With PBEsol, with HSE06's band energies, we obtain for LiMg2AlTe4 (I-4) (carriers: holes) a μh (best axis, full matrix elements) of 46 cm² V⁻¹ s⁻¹, a μp in the basal plane of a uniaxial (tetragonal, trigonal or hexagonal) crystal of 46 cm² V⁻¹ s⁻¹, a hole mobility parallel to the c axis of a uniaxial crystal of 40 cm² V⁻¹ s⁻¹, a hole weighted mobility μw (mobility × DOS mass^(3/2)) of 40 cm² V⁻¹ s⁻¹, a momentum relaxation time τm for holes of 22 fs and an absolute value of the Seebeck coefficient S at p = 10¹⁸ cm⁻³ (p-type, same model) of 470 μV K⁻¹.
With PBEsol, with HSE06's band energies, we obtain for NaH (P63/mmc) (carriers: holes) a μh (best axis, full matrix elements) of 29 cm² V⁻¹ s⁻¹, a μp in the basal plane of a uniaxial (tetragonal, trigonal or hexagonal) crystal of 3 cm² V⁻¹ s⁻¹, a hole mobility parallel to the c axis of a uniaxial crystal of 29 cm² V⁻¹ s⁻¹, a hole weighted mobility μw (mobility × DOS mass^(3/2)) of 210 cm² V⁻¹ s⁻¹, a momentum relaxation time τm for holes of 10 fs and an acoustic-phonon share of the inverse hole mobility 1/μh (nearest 5%) of 60 %.
With PBEsol, with HSE06's band energies, we obtain for WB2Se3S (P3m1) (carriers: holes) a μh (best axis, full matrix elements) of 1200 cm² V⁻¹ s⁻¹, a μh (basal plane) of 1200 cm² V⁻¹ s⁻¹, a hole mobility parallel to the c axis of a uniaxial crystal of 31 cm² V⁻¹ s⁻¹, a hole weighted mobility μw (mobility × DOS mass^(3/2)) of 750 cm² V⁻¹ s⁻¹, a momentum relaxation time τm for holes of 280 fs and an absolute value of the Seebeck coefficient S at p = 10¹⁸ cm⁻³ (p-type, same model) of 420 μV K⁻¹.